compound  space group  theory  result  expt.
LaSiAs3  Pna21, No. 33  r2SCAN meta-GGA  shear modulus 37.2 GPa; modulus of elasticity 91.7 GPa; negative ratio of transverse to axial strain 0.23; density 5.34 g/cm³; hydrostatic bulk modulus 56.7 GPa; universal anisotropy factor AU 0.28  -
SrIr2Ga3  P6/mmm, No. 191  r2SCAN meta-GGA  shear modulus 44 GPa; modulus of elasticity 118 GPa  -
La3NiIr2Zn3  P-62m  r2SCAN meta-GGA  shear modulus 12.2 GPa; modulus of elasticity 35.0 GPa; negative ratio of transverse to axial strain 0.43; density 9.51 g/cm³; hydrostatic bulk modulus 80.3 GPa; universal anisotropy factor AU 36  -
Sr4Pd5PtP6  Immm, No. 71  r2SCAN meta-GGA  shear modulus 49.0 GPa; modulus of elasticity 127 GPa; negative ratio of transverse to axial strain 0.29; density 6.88 g/cm³; hydrostatic bulk modulus 101 GPa; universal anisotropy factor AU 0.11  -
Ag2MgGeS4  Pc, No. 7  r2SCAN meta-GGA  shear modulus 16 GPa; modulus of elasticity 45 GPa  -
Cr2B  I4/mcm  r2SCAN meta-GGA  shear modulus 204.7 GPa; modulus of elasticity 504 GPa  -
Zr4Zn3  P6/mmm, No. 191  r2SCAN meta-GGA  shear modulus 52.1 GPa; modulus of elasticity 134 GPa; negative ratio of transverse to axial strain 0.28; density 7.07 g/cm³; hydrostatic bulk modulus 103 GPa; universal anisotropy factor AU 0.06  -
BaAlH5  Pmn21, No. 31  r2SCAN meta-GGA  shear modulus 17 GPa; modulus of elasticity 41 GPa  -
TiTa2C3  Immm, No. 71  r2SCAN meta-GGA  shear modulus 230 GPa; modulus of elasticity 556 GPa  -
eakerite (Ca2Al2SnSi6O18(OH)2·2H2O)  -  r2SCAN meta-GGA  shear modulus 41 GPa; modulus of elasticity 104 GPa  -
Y2CoRhGa  Imm2, No. 44  r2SCAN meta-GGA  shear modulus 36.8 GPa; modulus of elasticity 98.5 GPa; negative ratio of transverse to axial strain 0.34; density 7.05 g/cm³; hydrostatic bulk modulus 102 GPa; universal anisotropy factor AU 0.50  -
Sc8Ge3PTe4  R-3m  r2SCAN meta-GGA  shear modulus 49.5 GPa; modulus of elasticity 122 GPa; negative ratio of transverse to axial strain 0.23; density 5.05 g/cm³; hydrostatic bulk modulus 75.1 GPa; universal anisotropy factor AU 0.36  -
Zn2GeF8  C2/m  r2SCAN meta-GGA  shear modulus 28.8 GPa; modulus of elasticity 77.2 GPa; negative ratio of transverse to axial strain 0.34; density 4.72 g/cm³; hydrostatic bulk modulus 79.4 GPa; universal anisotropy factor AU 2.4  -
La2MgCoSn  P4/mmm, No. 123  r2SCAN meta-GGA  shear modulus 31.3 GPa; modulus of elasticity 79.2 GPa; negative ratio of transverse to axial strain 0.26; density 5.97 g/cm³; hydrostatic bulk modulus 55.6 GPa; universal anisotropy factor AU 0.52  -
RhGaAl2  P63/mmc, No. 194  r2SCAN meta-GGA  shear modulus 38 GPa; modulus of elasticity 105 GPa  -
Cu15Fe3Sc16AlTiO38N  Cm, No. 8  r²SCAN+U  shear modulus 48 GPa; modulus of elasticity 131 GPa  -
SrCu2S2  Pnma, No. 62  r2SCAN meta-GGA  shear modulus 36.6 GPa; modulus of elasticity 95.2 GPa; negative ratio of transverse to axial strain 0.30; density 5.15 g/cm³; hydrostatic bulk modulus 79.1 GPa; universal anisotropy factor AU 0.19  -
Fe3CuN  Pm-3m, No. 221  r2SCAN meta-GGA  shear modulus 40 GPa  -
BaPdPt  Imma  r2SCAN meta-GGA  shear modulus 33.9 GPa; modulus of elasticity 91.2 GPa; negative ratio of transverse to axial strain 0.34; density 11.4 g/cm³; hydrostatic bulk modulus 97.9 GPa; universal anisotropy factor AU 0.29  -
V3Zn  Cmmm  r2SCAN meta-GGA  shear modulus 47.4 GPa; modulus of elasticity 126 GPa; negative ratio of transverse to axial strain 0.33; density 6.77 g/cm³  -
diboron trisulfide (B2S3)  Cc, No. 9  r2SCAN meta-GGA  shear modulus 73.9 GPa; modulus of elasticity 172 GPa; negative ratio of transverse to axial strain 0.17; density 2.75 g/cm³; hydrostatic bulk modulus 83.3 GPa; universal anisotropy factor AU 0.23  B2S3 (amorphous, vitreous): density 1.55 g/cm³
La3ScGa2  Ibam, No. 72  r2SCAN meta-GGA  shear modulus 19.0 GPa; modulus of elasticity 50.1 GPa; negative ratio of transverse to axial strain 0.32; density 5.75 g/cm³; hydrostatic bulk modulus 45.9 GPa; universal anisotropy factor AU 0.65  -
NaOsO3  R-3, No. 148  r2SCAN meta-GGA  shear modulus 35 GPa; modulus of elasticity 93 GPa  -
Na3YI2Br4  P21/c, No. 14  r2SCAN meta-GGA  shear modulus 9 GPa; modulus of elasticity 23 GPa  -